Computed values

With DFT-PBEsol, we obtain for the titanium tungsten oxide TiWO5 [Amm2, No. 38] a unit cell volume of 181.1 Å³, a number of atoms in the cell of 14 and a volume per atom of 12.94 Å³.

Calculations on GeSi2Te6Zr [R3, No. 146] with r2SCAN+D4 yield a unit cell volume (hexagonal axes) of 938.4 Å³ and a number of atoms in the cell of 30.

Calculations on the cesium magnesium bromide CsMgBr3 [P6_3/mmc, No. 194] with DFT (LDA) yield a unit cell volume of 301.6 Å³, a number of formula units Z of 2 and a volume per atom of 30.16 Å³.

With DFT (LDA), we obtain for the tin titanium telluride SnTiTe4 [P-3m1, No. 164] a unit cell volume (Z = 1) of 163.3 Å³.

Calculations on V5CrMn6 intermetallic [Immm, No. 71] with DFT-r2SCAN yield a unit cell volume of 276.2 Å³, a number of atoms in the cell of 24 and a volume per atom of 11.51 Å³.

Calculations on the tantalum titanium carbide Ta2TiC3 [P-3m1, No. 164] with PET-OMat-S (machine-learned potential) yield a unit cell volume of 65.49 Å³ and a number of formula units Z of 1.

With PET-OMAD-S (machine-learned potential), we obtain for Re2Pb intermetallic [I4/mmm, No. 139] a unit cell volume (Z = 2) of 108.1 Å³.

With PET-OMAD-S (machine-learned potential), we obtain for GeInP [R3m, No. 160] a unit cell volume (hexagonal axes) of 199.4 Å³ and a number of formula units Z of 3.